First-principles data

rhombohedral S2Sb2Te (R3m), electron transport by r2SCAN with spin–orbit coupling (remark: The undoped crystal's own electrons and holes change the coefficient by 10 μV/K or more up to 10¹⁸ per cm³ at 600 K and up to 10¹⁹ at 900 K, and the second set's often at heavier doping and lower temperature too. Those values, of which some even have their sign reversed, hang on the gap, and on giving electrons and holes the same relaxation time. r2SCAN usually makes a gap too narrow. HSE06 gives these bands a gap of 0.70 eV) → maximum power factor per unit relaxation time (PF/τ) for Seebeck magnitudes ≥ 100 μV/K at 300 K 3.7 ×10¹⁰ W/(m K² s), maximum power factor per unit relaxation time (PF/τ) for Seebeck magnitudes ≥ 100 μV/K at 600 K 9.4 ×10¹⁰ W/(m K² s)